DFT results

- PbPdEr in P-62m, #189: r2SCAN interband ε2 (3 eV) 18, interband ε2 (5 eV) 8.3
- RbHP2O6 in C2/c, #15: r2SCAN energy of formation -2.17 eV per atom
- NbV2Ru3 in Pmma: r2SCAN states at the Fermi level per eV per atom of its element (Nb 4d) 0.21, states at the Fermi level per eV per atom of its element (V 3d) 0.59, states at the Fermi level per eV per atom of its element (Ru 4d) 0.23
- Pt2Ni2B in P63/mmc, #194: r2SCAN (remark: the magnetic order is undecided) largest atomic moment 0.13 μB, magnetisation 0.07 T, size of the spin polarisation at Fermi level 18 %, lead of parallel spins over the best other order 1 meV per magnetic atom